Calculations on Ba2SrWO6 (space group P21/c) with DFT-r2SCAN yield an average Bader charge of Ba of 1.60 e, an average Bader charge of Sr of 1.59 e, an average Bader charge of W of 3.14 e and an average Bader charge of O of -1.32 e. With DFT-r2SCAN, we obtain for Ga9Al7O24 (space group R3) a bulk modulus K of 243 GPa. With r2SCAN+rVV10, we obtain for tetragonal silver tungsten sulfide (Ag<sub>2</sub>WS<sub>4</sub>) (space group I-42m) a V<sub>zz</sub>(Ag) of -5.18 ×10²¹ V/m², a silver electric field gradient (EFG) asymmetry parameter of 0.12, a V<sub>zz</sub>(W) of -9.61 ×10²¹ V/m², a tungsten electric field gradient (EFG) asymmetry parameter of 0.00, a V<sub>zz</sub>(S) of -3.47 ×10²¹ V/m² and a sulfur electric field gradient (EFG) asymmetry parameter of 0.71. With DFT-r2SCAN, we obtain for monoclinic BaLa<sub>2</sub>Ni<sub>4</sub>Ga<sub>2</sub> (space group C2/m) a plasma frequency of 2.88 eV, a root mean square (RMS) electron velocity on the Fermi surface of 3.11 ×10⁵ m/s, a ρ<sub>0λ</sub> product of 20.4 ×10⁻¹⁶ Ω m², a ħω_p,min of 2.19 eV, a maximum Drude plasma frequency of 3.60 eV and a figure of merit ρλ along the optimal transport axis of 14.8 ×10⁻¹⁶ Ω m². With r2SCAN+rVV10, we obtain for Ag<sub>2</sub>GeO<sub>3</sub> (010) with a Ru (0001) overlayer (remark: this method failed a lab check: work of separation) an interfacial work of separation of 2.12 J m-2. Calculations on Cl on S's site in Ca5SeS4 (space group C2/m) (site 4i at 0.4 0 0.1, in the growth that favours it most) with r2SCAN with HSE06 band edges yield a defect formation energy with E<sub>F</sub> halfway between the VBM and CBM of -1.35 eV. Calculations on orthorhombic Ti<sub>2</sub>CrCo<sub>3</sub>Sb<sub>3</sub> (space group Imm2) with DFT-PBEsol yield a G-modulus of 74 GPa and a modulus of elasticity in tension of 191 GPa. With DFT-r2SCAN, we obtain for tetragonal ZrTiZnAl (space group P4mm) a volume-normalised absorption cross-section of a small spherical particle in water over 400–700 nm of 16 μm²/μm³ and a volume-normalised absorption cross-section of a small spherical particle in water over 700–1350 nm of 5.6 μm²/μm³.